Simulation summary

When the XPS S 2p signal of monoclinic sulphur trioxide (SO3) (P2_1/c, no. 14) (reference: 2H-TaS2, in space group 194) is calculated with DFT-r2SCAN, the binding energy from the valence band top is 166.97 eV, the binding energy shift is 6.16 eV, the initial state part of the shift is 3.65 eV and the screening part of the shift is 2.52 eV.
When the XPS Al 2p3/2 signal of ferroelectric barium monoaluminate is calculated with DFT-HSE06, the binding energy from the valence band top is 70.26 eV.
We ran DFT-HSE06 on the XPS Zr 3d5/2 signal of rhombohedral SrZr4(PO4)6 (R-3, no. 148) and found that its binding energy from the valence band top is 178.55 eV.
When the XPS O 1s signal of monoclinic strontium dialuminate (SrAl4O7) (C2/c, no. 15) is calculated with DFT-HSE06, the binding energy from the valence band top is 527.60 eV.
When the XPS Ba 3d5/2 signal of tetragonal BST50 (BaSrTi2O6) (I4mm, no. 107) is calculated with DFT-HSE06, the binding energy from the valence band top is 772.25 eV.
We ran DFT-r2SCAN on the XPS O 1s signal of layered perovskite strontium pyroniobate (Cmc2_1, no. 36) (reference: IrO2, in space group 136) and found that its binding energy from the valence band top is 527.78 eV, its binding energy shift is -2.22 eV, its initial state part of the shift is -3.56 eV and its screening part of the shift is 1.34 eV.
We ran DFT-r2SCAN on the Ag 3d core level of Ag4HgGe2S7 (Cc) (reference: silver, in space group 225) and found that its binding energy from the valence band top is 367.27 eV, its binding energy shift is -1.03 eV, its initial state part of the shift is -1.93 eV and its screening part of the shift is 0.90 eV.
When the XPS Si 2p3/2 signal of alpha-Al4SiC4 is calculated with DFT-HSE06, the binding energy from the valence band top is 99.50 eV.
When the XPS Nb 3d5/2 signal of rhombohedral Li4TaNb3O12 (R3, no. 146) is calculated with DFT-HSE06, the binding energy from the valence band top is 202.76 eV.
We ran DFT-HSE06 on the XPS O 1s signal of alpha-zinc orthovanadate and found that its binding energy from the valence band top is 526.83 eV.
We ran DFT-HSE06 on the XPS Sb 3d5/2 signal of stibioclaudetite (SbAsO3) and found that its binding energy from the valence band top is 525.50 eV.
We ran DFT-HSE06 on the XPS In 3d5/2 signal of hexagonal indium manganite (MnInO3) (P6_3/mmc, no. 194) and found that its binding energy from the valence band top is 440.81 eV.
When the XPS Ga 2p signal of cubic ordered Ga0.25Al0.75Sb (P-43m, no. 215) (reference: gallium, in space group 64) is calculated with DFT-r2SCAN, the binding energy from the valence band top is 1116.64 eV, the binding energy shift is 0.24 eV, the initial state part of the shift is -0.22 eV and the screening part of the shift is 0.46 eV.